D019 lanthanum trialuminide by r²SCAN => median phonon energy weighted by contribution to the resistivity at 77 K 14 meV
intermetallic WRu₃ (P6₃/mmc, #194) by r²SCAN => median phonon energy weighted by contribution to the resistivity at 77 K 16 meV
MgZn2-type Re₂Sc by PBEsol + spin-orbit coupling => median phonon energy weighted by contribution to the resistivity at 77 K 16 meV
Nb₃Ru₅B₂ (niobium ruthenium boride) (P4/mbm, #127) by r²SCAN => median phonon energy weighted by contribution to the resistivity at 77 K 12 meV
La₅B₂N₆ (C2/m, #12) by r²SCAN => median phonon energy weighted by contribution to the resistivity at 77 K 15 meV
ErGa3 (Pm-3m) by r²SCAN => median phonon energy weighted by contribution to the resistivity at 77 K 11 meV
Pt₂SnSi₂ (platinum tin silicide) (P6₃/mmc, #194) by PBEsol + spin-orbit coupling => median phonon energy weighted by contribution to the resistivity at 77 K 9.5 meV
Y2HfN3 (Immm) by r²SCAN => median phonon energy weighted by contribution to the resistivity at 77 K 15 meV
TiGeSi (C2/c, #15) by r²SCAN => median phonon energy weighted by contribution to the resistivity at 77 K 20 meV
YNi6Si4 (P-6m2) by r²SCAN => median phonon energy weighted by contribution to the resistivity at 77 K 18 meV
ZrTa₃C₄ (zirconium tantalum carbide) (Pm3̄m, #221) by PBEsol + spin-orbit coupling => median phonon energy weighted by contribution to the resistivity at 77 K 14 meV
CaPdIn2 (Cmcm) by r²SCAN => median phonon energy weighted by contribution to the resistivity at 77 K 10 meV